Computed values

According to MACE-MPA-0 (machine-learned potential), dhcp Al has a cell volume (4 atoms) of 65.85 Å³ and a volume per atom of 16.46 Å³. According to r2SCAN+rVV10, Li3CdGe in R3m, no. 160 has a unit cell volume (hexagonal axes, 15 atoms) of 242.7 Å³ and a volume per atom of 16.18 Å³. According to PET-OMat-S (machine-learned potential), MnCoO3 in R-3 (remark: not the ground state) has a unit cell volume (hexagonal axes) of 303.5 Å³, a number of atoms in the cell of 30 and a volume per atom of 10.12 Å³. At the DFT (PBEsol) level, Ni2Si in P-62m, no. 189 shows a cell volume (Z = 3) of 95.93 Å³ and a volume per atom of 10.66 Å³. According to r2SCAN+rVV10, KPS2 in Cc has a cell volume V (Z = 4) of 421.6 Å³. At the DFT (LDA) level, InGa3Te4 in I-42m, no. 121 shows a unit-cell volume of 428.4 Å³, a number of formula units Z of 2 and a volume per atom of 26.78 Å³. According to DFT (r2SCAN), LaZnAl2Si in Fmm2, no. 42 has a unit cell volume of 387.6 Å³ and a number of atoms in the cell of 20. According to Tersoff (force field), Ge7Si3 in R3m, no. 160 has a conventional cell volume (hexagonal axes) of 654.0 Å³ and a number of formula units Z of 3. According to DFT (r2SCAN), NbNi4 in I4/m, no. 87 has a unit cell volume of 117.5 Å³ and a number of atoms in the cell of 10. According to HSE06+D3, CuScTe2 in P2/m has a volume of the unit cell of 193.1 Å³ and a number of formula units Z of 2. According to PET-OMAD-S (machine-learned potential), TaNbMo2As8 in P1, no. 1 has a unit cell volume of 205.7 Å³ and a number of formula units Z of 1. At the r2SCAN+rVV10 level, rhombohedral LaAlO3 in R-3c shows a unit cell volume (hexagonal axes, 30 atoms) of 324.6 Å³ and a volume per atom of 10.82 Å³. At the revTPSS level, Ta5Ge3 in I4/mcm, no. 140 shows a unit cell volume (Z = 4) of 519.7 Å³. At the DFT (PBEsol) level, B11 ZrAg in P4/nmm, no. 129 shows a unit cell volume (4 atoms) of 77.51 Å³. According to BEEF-vdW, Au4Ge in I4/m, no. 87 has a unit cell volume (10 atoms) of 187.8 Å³ and a volume per atom of 18.78 Å³. At the DFT (PBEsol) level, NbRhSi in Pnma, no. 62 shows a conventional cell volume of 173.2 Å³, a number of formula units Z of 4 and a volume per atom of 14.43 Å³.